Calculated properties

1. Hg2TeS (space group P-4m2, tetragonal): DFT-PBE volume of the unit cell 127.1 Å³, number of formula units Z 1, volume per atom 31.76 Å³
2. copper indium hafnium oxide CuInHf2O6 (space group R3, rhombohedral): DFT-PBEsol volume of the unit cell (hexagonal axes) 369.4 Å³, number of formula units Z 3
3. orthorhombic lithium borohydride: LAK cell volume V (24 atoms) 206.4 Å³
4. ZrTiGe2Si2 (space group F222, orthorhombic): DFT-r2SCAN cell volume V (24 atoms) 388.5 Å³